DFT results

We ran DFT-PBE on zirconium mononitride (F4̄3m) and found that its unit cell volume (8 atoms) is 122.6 Å³.
When protactinium platinum germanide (PaPt₃Ge) (P4mm) is calculated with DFT-r2SCAN, the unit cell volume (5 atoms) is 92.95 Å³ and the volume per atom is 18.59 Å³.
When intermetallic RuRh₆Pt₅ (Immm) is calculated with DFT-r2SCAN, the unit cell volume is 344.2 Å³ and the number of atoms in the cell is 24.
When ThCr2Si2-type Ba-122 is calculated with DFT-PBEsol, the unit cell volume (Z = 2) is 190.5 Å³.
We ran DFT-r2SCAN on intermetallic ScPtCuAl (F4̄3m) and found that its unit cell volume (16 atoms) is 245.9 Å³.
We ran r2SCAN+rVV10 on In₄As₂Se₃ (P1) and found that its unit cell volume (9 atoms) is 256.5 Å³.
We ran MACE-MPA-0+D3(BJ) (machine-learned potential) on ordered ZrGe₀.₅Si₀.₅O₄ (I4̄) and found that its unit cell volume is 249.7 Å³ and its number of atoms in the cell is 24.
When Ga₂AlAsN₂ (C222₁) is calculated with PET-MAD-S 1.6 (machine-learned potential), the unit cell volume is 343.2 Å³, the number of atoms in the cell is 24 and the volume per atom is 14.30 Å³.
We ran DFT-r2SCAN on Sc3Ru2Al (P4/mmm) and found that its unit cell volume (Z = 1) is 104.4 Å³.
We ran rVV10 on NbReSTe₃ (P3m1) and found that its unit cell volume is 149.2 Å³ and its number of atoms in the cell is 6.
We ran PET-MAD-S 1.6 (machine-learned potential) on strontium orthogermanate (I4/mmm) and found that its unit cell volume is 182.1 Å³, its number of formula units Z is 2 and its volume per atom is 13.01 Å³.
We ran DFT-r2SCAN on BaCaCdPBi (Cmc21) and found that its unit cell volume is 616.9 Å³, its number of formula units Z is 4 and its volume per atom is 30.84 Å³.
We ran DFT-r2SCAN on lanthanum cobalt copper carbide (La₂CoCuC) (P4/mmm) and found that its unit cell volume (5 atoms) is 102.5 Å³.
When Y2NbRh5Ga2 (P4/mbm) is calculated with DFT-r2SCAN, the unit cell volume is 337.4 Å³ and the number of atoms in the cell is 20.
We ran DFT-r2SCAN on NaC4N3 (P-1) and found that its unit cell volume (16 atoms) is 247.7 Å³.
When lanthanum tin oxide (La₃SnO₂) (I4/mmm) is calculated with DFT-r2SCAN, the unit cell volume (12 atoms) is 285.0 Å³.
When strontium tin lead silicide (Sr₂SnPbSi) (Pm) is calculated with PET-MAD-S 1.6 (machine-learned potential), the unit cell volume (5 atoms) is 154.5 Å³.
When ordered HgS₀.₅Se₀.₅ (R3m) is calculated with SCAN, the unit cell volume (hexagonal axes) is 328.8 Å³, the number of atoms in the cell is 12 and the volume per atom is 27.40 Å³.
When intermetallic MnFeNi₆ (Cmmm) is calculated with DFT-r2SCAN, the unit cell volume is 352.1 Å³, the number of formula units Z is 4 and the volume per atom is 11.00 Å³.
We ran DFT-r2SCAN on intermetallic CaLaLiIn (P4₂/mmc) and found that its unit cell volume (8 atoms) is 239.2 Å³.
We ran PET-OMat-S (machine-learned potential) on ordered Al₀.₅Ga₀.₅Sb (P4̄m2) and found that its unit cell volume (4 atoms) is 120.6 Å³ and its volume per atom is 30.14 Å³.
When barium iridium germanide (BaIrGe₃) (P4/nmm) is calculated with DFT-r2SCAN, the unit cell volume is 215.0 Å³ and the number of formula units Z is 2.
We ran BEEF-vdW on cerium disilicide (I4₁/amd) and found that its unit cell volume (12 atoms) is 239.8 Å³ and its volume per atom is 19.98 Å³.
We ran DFT-r2SCAN on strontium palladium plutonium sulfide (SrPdPuS₃) (P2₁/m) and found that its unit cell volume is 281.5 Å³ and its number of formula units Z is 2.